{"formula": "Al0.4375In0.5625P/AlP0.125As0.875, pseudomorphic on Al0.4375In0.5625P(001)", "xc": "HSE06+SOC", "VBM of Al0.4375In0.5625P relative to AlP0.125As0.875 [eV]": -0.153, "calculated Eg(In0.5625Al0.4375P) [eV]": 2.185, "calculated Eg(AlAs0.875P0.125) [eV]": 1.889}
{"formula": "Al0.375In0.625As/Cd0.6875Hg0.3125S, pseudomorphic on InP(110)", "xc": "HSE06+SOC", "VBM of Al0.375In0.625As relative to Cd0.6875Hg0.3125S [eV]": 0.925, "calculated Eg(In0.625Al0.375As) [eV]": 1.16, "calculated Eg(Hg0.3125Cd0.6875S) [eV]": 1.47}
{"formula": "PbHfO3/La0.5Bi0.5In0.5Lu0.5O3 on La0.5Bi0.5In0.5Lu0.5O3(001)", "xc": "a dielectric-dependent hybrid+SOC", "VBM of PbHfO3 relative to La0.5Bi0.5In0.5Lu0.5O3 [eV]": 0.091, "calculated Eg(PbHfO3) [eV]": 3.246, "calculated Eg(La0.5Bi0.5In0.5Lu0.5O3) [eV]": 4.115}
{"formula": "AlN/Al0.625Ga0.375N on GaN(0001)", "xc": "HSE06+SOC", "remark": "this method failed a lab check: barrier for holes", "VBM of AlN relative to Al0.625Ga0.375N [eV]": -0.152}
{"formula": "Ga0.5Al0.5N/Ga0.75Al0.25N, pseudomorphic on Ga0.5Al0.5N(0001)", "xc": "HSE06+SOC", "remark": "this method failed a lab check: barrier for holes", "VBM of Ga0.5Al0.5N relative to Ga0.75Al0.25N [eV]": -0.194}
{"formula": "SrZrO3/KNb0.25Ta0.75O3, pseudomorphic on PbHfO3(001)", "xc": "a dielectric-dependent hybrid+SOC", "VBM of SrZrO3 relative to KNb0.25Ta0.75O3 [eV]": -0.658, "calculated Eg(SrZrO3) [eV]": 5.93, "calculated Eg(KTa0.75Nb0.25O3) [eV]": 3.20}
{"formula": "SrZrO3/LaScO3, pseudomorphic on LaScO3(001)", "xc": "a dielectric-dependent hybrid+SOC", "VBM of SrZrO3 relative to LaScO3 [eV]": -0.536, "calculated Eg(SrZrO3) [eV]": 5.90, "calculated Eg(LaScO3) [eV]": 6.17}
{"formula": "β-Ga2O3/β-AlGaO3 on β-Al0.5Ga1.5O3(010)", "xc": "a dielectric-dependent hybrid+SOC", "remark": "this method failed a lab check: barrier for holes", "VBM of β-Ga2O3 relative to β-AlGaO3 [eV]": -9.52e-05}
{"formula": "AlSb0.1875As0.8125/GaSb0.1875As0.8125, pseudomorphic on AlSb0.1875As0.8125(001)", "xc": "HSE06+SOC", "VBM of AlSb0.1875As0.8125 relative to GaSb0.1875As0.8125 [eV]": -0.517, "calculated Eg(AlAs0.8125Sb0.1875) [eV]": 1.649, "calculated Eg(GaAs0.8125Sb0.1875) [eV]": 0.889}
{"formula": "In0.1875Al0.0625Ga0.75As0.4375P0.5625/Ge, pseudomorphic on Ge(110)", "xc": "HSE06+SOC", "VBM of In0.1875Al0.0625Ga0.75As0.4375P0.5625 relative to Ge [eV]": -0.844, "calculated Eg(In0.1875Al0.0625Ga0.75As0.4375P0.5625) [eV]": 1.716, "calculated Eg(Ge) [eV]": 0.716}
{"formula": "GaN/Ga0.75Al0.25N, pseudomorphic on GaN(0001)", "xc": "HSE06+SOC", "remark": "this method failed a lab check: barrier for holes", "VBM of GaN relative to Ga0.75Al0.25N [eV]": 0.182}
{"formula": "KNbO3/Ca0.5Sr0.5HfO3, pseudomorphic on CaZrO3(001)", "xc": "a dielectric-dependent hybrid+SOC", "VBM of KNbO3 relative to Ca0.5Sr0.5HfO3 [eV]": 0.510, "calculated Eg(KNbO3) [eV]": 2.87, "calculated Eg(Sr0.5Ca0.5HfO3) [eV]": 6.48}
{"formula": "SrSnO3/SrZrO3, pseudomorphic on LaScO3(001)", "xc": "a dielectric-dependent hybrid+SOC", "VBM of SrSnO3 relative to SrZrO3 [eV]": -0.106, "calculated Eg(SrSnO3) [eV]": 4.255, "calculated Eg(SrZrO3) [eV]": 5.902}
{"formula": "β-Al0.75Ga1.25O3/β-Al1.5Ga0.5O3 on β-Al0.75Ga1.25O3(001)", "xc": "a dielectric-dependent hybrid+SOC", "remark": "this method failed a lab check: barrier for holes", "VBM of β-Al0.75Ga1.25O3 relative to β-Al1.5Ga0.5O3 [eV]": 0.225}
{"formula": "Al0.75In0.25N/GaN, pseudomorphic on GaN(10−10)", "xc": "HSE06+SOC", "remark": "this method failed a lab check: barrier for holes", "VBM of Al0.75In0.25N relative to GaN [eV]": -0.286}
{"formula": "PbTiO3/KNb0.5Ta0.5O3, pseudomorphic on SrTiO3(001)", "xc": "a dielectric-dependent hybrid+SOC", "VBM of PbTiO3 relative to KNb0.5Ta0.5O3 [eV]": 1.212, "calculated Eg(PbTiO3) [eV]": 2.410, "calculated Eg(KTa0.5Nb0.5O3) [eV]": 3.378}